DFT results

According to DD-RSH-CAM with spin-orbit coupling, Zn2HfTiN4 (space group Pc) has a calculated bandgap difference (lowest direct − fundamental, DD-RSH-CAM) of 0.10 eV.

According to DD-RSH-CAM, KCN (space group P63mc) has a calculated bandgap difference (lowest direct − fundamental, DD-RSH-CAM) of 0.00 eV.